Calculated properties

Calculations on Co2YP2 (space group P-3m1) with DFT-r2SCAN yield an E_hull of 85 meV/atom, a cohesive energy of 5.02 eV per atom, a density of states at the Fermi level of 0.61 per eV per atom, a bare Sommerfeld coefficient of 7.25 mJ/(mol K²) and a volumetric mass density of 5.87 g/cm^3. Calculations on Sn4PtBa (space group Cmcm) with DFT-r2SCAN yield an E_hull of 92 meV/atom, a cohesive energy of 3.98 eV per atom, a density of states at the Fermi level of 0.46 per eV per atom, a bare Sommerfeld coefficient of 6.60 mJ/(mol K²), a volumetric mass density of 8.35 g/cm^3 and a ΔEf with SOC of -0.508 eV per atom. Calculations on Zn11CoMg (space group C2/m) with DFT-r2SCAN yield an E_hull of 53 meV/atom, a cohesive energy of 1.77 eV per atom, a density of states at the Fermi level of 0.36 per eV per atom, a bare Sommerfeld coefficient of 10.9 mJ/(mol K²) and a volumetric mass density of 7.08 g/cm^3. Calculations on IrNi2La (space group R3m) with DFT-r2SCAN yield an E_hull of 80 meV/atom, a cohesive energy of 5.47 eV per atom, a density of states at the Fermi level of 0.65 per eV per atom, a bare Sommerfeld coefficient of 6.16 mJ/(mol K²), a volumetric mass density of 9.87 g/cm^3 and a ΔEf with SOC of -0.378 eV per atom. Calculations on Hg3Ce (space group P63/mmc) with DFT-r2SCAN yield an E_hull of 0.0 meV/atom, a cohesive energy of 1.78 eV per atom, a density of states at the Fermi level of 0.68 per eV per atom, a bare Sommerfeld coefficient of 6.40 mJ/(mol K²) and a volumetric mass density of 12.16 g/cm^3. Calculations on Mo12P7 (space group P-6) with DFT-r2SCAN yield an E_hull of 83 meV/atom, a cohesive energy of 5.24 eV per atom, a density of states at the Fermi level of 0.55 per eV per atom, a bare Sommerfeld coefficient of 24.5 mJ/(mol K²) and a volumetric mass density of 8.39 g/cm^3. Calculations on La2Co4InGe3 (space group P-4m2) with DFT-r2SCAN yield an E_hull of 137 meV/atom, a cohesive energy of 4.45 eV per atom, a density of states at the Fermi level of 0.55 per eV per atom, a bare Sommerfeld coefficient of 12.9 mJ/(mol K²) and a volumetric mass density of 7.64 g/cm^3. Calculations on PtRh3Sr2Ge4 (space group P-4m2) with DFT-r2SCAN yield an E_hull of 98 meV/atom, a cohesive energy of 4.87 eV per atom, a density of states at the Fermi level of 0.69 per eV per atom, a bare Sommerfeld coefficient of 16.3 mJ/(mol K²), a volumetric mass density of 8.52 g/cm^3 and a ΔEf with SOC of -0.748 eV per atom. With DFT-r2SCAN, we obtain for Ti2Si (space group P-62m) an E_hull of 1 meV/atom, a cohesive energy of 5.39 eV per atom, a density of states at the Fermi level of 0.47 per eV per atom, a bare Sommerfeld coefficient of 3.33 mJ/(mol K²) and a volumetric mass density of 4.38 g/cm^3. Calculations on Mo3Ta4 (space group C2/m) with DFT-r2SCAN yield an E_hull of 2 meV/atom, a cohesive energy of 7.14 eV per atom, a density of states at the Fermi level of 0.64 per eV per atom, a bare Sommerfeld coefficient of 10.50 mJ/(mol K²), a volumetric mass density of 14.24 g/cm^3 and a ΔEf with SOC of -0.187 eV per atom. Calculations on Pt3B2 (space group R-3c) with DFT-r2SCAN yield an E_hull of 10 meV/atom, a cohesive energy of 6.13 eV per atom, a density of states at the Fermi level of 0.13 per eV per atom, a bare Sommerfeld coefficient of 1.50 mJ/(mol K²), a volumetric mass density of 16.41 g/cm^3 and a ΔEf with SOC of -0.213 eV per atom. With r²SCAN+rVV10, we obtain for NbHfS4 (space group P2/m) an E_hull of 71 meV/atom, a cohesive energy of 5.74 eV per atom, a density of states at the Fermi level of 0.38 per eV per atom, a bare Sommerfeld coefficient of 5.40 mJ/(mol K²), a volumetric mass density of 5.19 g/cm^3 and a ΔEf with SOC of -1.443 eV per atom. With DFT-r2SCAN, we obtain for Zn2Hf (space group P-62m) an E_hull of 0.0 meV/atom, a cohesive energy of 3.39 eV per atom, a density of states at the Fermi level of 0.17 per eV per atom, a bare Sommerfeld coefficient of 1.20 mJ/(mol K²), a volumetric mass density of 10.49 g/cm^3 and a ΔEf with SOC of -0.292 eV per atom. In experiments on Zn2Hf (MgCu2 type, Fd-3m), the Sommerfeld coefficient is 19.8 mJ/(mol K²) (low-temperature heat capacity). Calculations on Hf3NbFe2 (space group P4/mmm) with DFT-r2SCAN yield an E_hull of 85 meV/atom, a cohesive energy of 5.85 eV per atom, a density of states at the Fermi level of 0.58 per eV per atom, a bare Sommerfeld coefficient of 8.16 mJ/(mol K²), a volumetric mass density of 12 g/cm^3 and a ΔEf with SOC of -0.053 eV per atom. Calculations on AgPt2Pd3 (space group P4/mmm) with DFT-r2SCAN yield an E_hull of 20 meV/atom, a cohesive energy of 4.46 eV per atom, a density of states at the Fermi level of 1.19 per eV per atom, a bare Sommerfeld coefficient of 16.80 mJ/(mol K²), a volumetric mass density of 14.71 g/cm^3 and a ΔEf with SOC of -0.044 eV per atom. With DFT-r2SCAN, we obtain for Ga3IrLa4 (space group Pmm2) an E_hull of 37 meV/atom, a cohesive energy of 4.62 eV per atom, a density of states at the Fermi level of 0.93 per eV per atom, a bare Sommerfeld coefficient of 17.52 mJ/(mol K²), a volumetric mass density of 7.40 g/cm^3 and a ΔEf with SOC of -0.698 eV per atom.